Calculated properties

K5H4Cl in R-3m was studied in PET-MAD-S 1.6 (machine-learned potential), where its frequency of the lowest Γ-point optical mode (negative values denote imaginary frequencies) equals 50.92 cm⁻¹.
Within r²SCAN, tetragonal Hf2TiInN in P4/mmm is found to have a CIELAB lightness L* of 75, an a* of -2, a CIE 1976 b* coordinate of -5 and a colour coordinate C* (CIELAB) of 6.
tetragonal ScPb2TaO6 in P4/mbm was studied in HSE, where its crystallographic density D_x equals 9.146 g/cm³, its average nearest-neighbor distance equals 2.099 angstrom, its a equals 5.698 angstrom and its length of lattice vector c equals 8.234 angstrom.
C14H16N2OPd in P-1 was studied in r2SCAN+rVV10, where its per-atom electron population of the occupied N(2p) states equals 3.4, its centroid of the occupied N 2p PDOS (E_VBM = 0) equals -5.12 eV, its per-atom electron population of the occupied H(1s) states equals 0.7, its centroid of the occupied H 1s PDOS (E_VBM = 0) equals -5.73 eV, its per-atom electron population of the occupied Pd(4d) states equals 8.8 and its centroid of the occupied Pd 4d PDOS (E_VBM = 0) equals -1.15 eV.